Calculated properties

1. C₃Si₇ (I4̄m2): GFN1-xTB (tight binding) cell volume (20 atoms) 312.8 Å³
2. Hf2Cd (I4/mmm): GGA-PBE cell volume 131.6 Å³, number of formula units Z 2